According to r2SCAN+rVV10, the Rh-Pt compound Rh$_2$Pt$_7$ in C2/m has a total spin moment of 4.40 μB/formula unit. According to r2SCAN, the lanthanum gadolinium zirconium oxide La$_3$GdZr$_4$O$_{14}$ in R-3m has a total spin moment of 7.00 μB/formula unit. According to v2-sregTM, Co2AgAl in P3m1 (remark: another spin order may be lower) has a total spin moment of 3.38 μB/formula unit. According to r2SCAN+rVV10, copper monotelluride in R3m has a total spin moment of 0.00 μB/formula unit.